Computed values

DFT-r2SCAN predicts that orthorhombic PtNiFe6 (space group Cmmm) has a Re ε_r at 633 nm wavelength of -6.4 and an imaginary part of the dielectric function at 633 nm of 16.

DFT-r2SCAN gives orthorhombic CuPtSb (space group Cmce) a Re ε_r at 633 nm wavelength of -9.9 and an imaginary part of the dielectric function at 633 nm of 18.

DFT-r2SCAN predicts that cubic ScMg6S8 (space group Fm-3m) has a Re ε_r at 633 nm wavelength of 3.4 and an imaginary part of the dielectric function at 633 nm of 0.31.

DFT-r2SCAN gives Y2Pd6Sb3 (space group P-62m) a Re ε_r at 633 nm wavelength of -2.4 and an imaginary part of the dielectric function at 633 nm of 18.

DFT-r2SCAN gives orthorhombic RhNbTa4 (space group Cmmm) a Re ε_r at 633 nm wavelength of -4.2 and an imaginary part of the dielectric function at 633 nm of 34.

DFT-r2SCAN gives orthorhombic ZnCu2Mg6 (space group Immm) a Re ε_r at 633 nm wavelength of -28 and an imaginary part of the dielectric function at 633 nm of 15.

DFT-r2SCAN predicts that ZrPd7Ge2 (space group I4/mmm) has a Re ε_r at 633 nm wavelength of 11 and an imaginary part of the dielectric function at 633 nm of 35.